Computed values

MnSe2 (No. 58) / r²SCAN+rVV10 / magnetic moment 0.00 μB per formula unit
Sc7Sn2B10 (P-6m2) / PBE / magnetic moment 0.00 μB per formula unit
Ba2CoO6W (No. 225) / r2SCAN (remark: other calculations of this phase find no net moment) / net moment m per formula unit 3.0 μB
Ca2GaSbO6 (R3) / r²SCAN+rVV10 / magnetic moment 0.00 μB/formula unit
Bi3CoRh (No. 65) / r²SCAN+rVV10 / magnetic moment per formula unit 0.11 μB
Fe2Hg3Se2 (No. 139) / r2SCAN / magnetic moment 0.00 μB per formula unit
In2SSe (No. 160) / HSEsol / net moment per formula unit 0.00 μB
Cs2FeH4 (No. 139) / PBEsol (remark: another spin order may be lower) / magnetic moment per formula unit 2.00 μB
ZnSbI (Cmcm) / rev-vdW-DF2 / total magnetic moment 0.00 μB per formula unit
CHf2Po (No. 194) / PBEsol / net moment 0.00 μB/formula unit
Fe4SeTe3 (No. 44) / r²SCAN+rVV10 / total spin moment 0.00 μB/formula unit
Au4Cu3Fe (No. 47) / HSE06 (remark: doubtful: it relaxed to a cell whose proportions differ from the given one's by over 8%; another spin order may be lower) / total spin moment 3.33 μB/formula unit